Simulation summary

* orthorhombic CuInTe2 (copper indium telluride) (space group No. 31): r2SCAN+rVV10 heat capacity at constant volume (50 K) 47.6 J/(mol K), heat capacity at constant volume (100 K) 78.0 J/(mol K), heat capacity at constant volume (200 K) 93.2 J/(mol K), heat capacity at constant volume (298 K) 96.8 J/(mol K), heat capacity at constant volume (600 K) 99.2 J/(mol K), heat capacity at constant volume (1000 K) 99.6 J/(mol K)
* monoclinic Hf4Sb7Sn (space group No. 6): r2SCAN E_above_hull 12 meV per atom, cohesive energy 4.33 eV atom⁻¹, DOS at E_F 0.27 per eV per atom, γ_band 7.7 mJ/(mol K²), density ρ 9.81 g/cc, SOC-corrected formation energy -0.448 eV atom⁻¹